1. Mn3AsO8 (space group P63mc): HSE06 computed energy gap 0.00 eV
2. Mg4GaSn3 (space group P4/mmm): r2SCAN Fermi-level density of states g(EF) in the presence of SOC 0.36 per eV per atom
3. OsGe2 (space group C2/m), electrons: HSE06 + spin-orbit coupling maximum power factor per unit relaxation time (PF/τ) at room temperature 8.7 ×10¹⁰ W/(m K² s), maximum power factor per unit relaxation time (PF/τ) at 600 K 24 ×10¹⁰ W/(m K² s), maximum power factor per unit relaxation time (PF/τ) at 900 K 48 ×10¹⁰ W/(m K² s)
4. HfZrO4 (space group Pc), gallium-gallium pair (Ga_{Hf}–Ga_{Hf}), chemically ordered alloy: HSE06 (remark: some electrons of Ga_Hf–Ga_Hf(-4) may be the host's own) transition level (2−/4−) above Ev 5.27 eV, transition level (2−/4−) below Ec 0.31 eV